Calculations on Sn2GaNb5 (I4/mcm) with r2SCAN yield a formation energy of -0.31 eV per atom.
Calculations on Ni3S (C2/m) with PBEsol yield a formation energy of -0.23 eV per atom.
Calculations on InZn2AuSr (I4mm) with r2SCAN yield a formation energy of -0.43 eV per atom.
Calculations on Al4GaP5 (R3m) with PBEsol yield a formation energy of -0.54 eV per atom.
Calculations on triclinic WCuO4 with r²SCAN+U+rVV10 yield a formation energy of -1.75 eV per atom. Experimentally, it has a formation enthalpy of -1105 kJ/mol (298 K).
Calculations on SrGaB2S6 (R-3) with PBEsol yield a formation energy of -0.66 eV per atom.
With rVV10, we obtain for InNiRhMg (F-43m) a formation energy of -0.34 eV per atom.
With r²SCAN+rVV10, we obtain for PbBa3Te4 (Pmmm) a formation energy of -1.68 eV per atom.
Calculations on InBiF6 (P3) with PBEsol (remark: doubtful: it relaxed to a cell whose proportions differ from the given one's by over 8%) yield a formation energy of -2.43 eV per atom.
With r²SCAN+U, we obtain for MnSb4O12 (P1) a formation energy of -1.53 eV per atom.
With r²SCAN+SOC, we obtain for Al3PtNb2 (R-3m) a formation energy of -0.74 eV per atom.
Calculations on Zn3Y2 (Fdd2) with r2SCAN yield a formation energy of -0.35 eV per atom.
Calculations on melilite-type ZnSr2Si2O7 with r2SCAN yield a formation energy of -3.02 eV per atom.
With optB88-vdW, we obtain for Cs2CaGeCl6 (Fm-3m) (remark: doubtful: it includes the strain energy of another functional's geometry) a formation energy of -2.09 eV per atom.
With r2SCAN, we obtain for NaBiC2O6 (C2/c) a formation energy of -1.58 eV per atom.
Calculations on Al3Cu3SiSe8 (P-4) with HSE06 yield a formation energy of -0.75 eV per atom.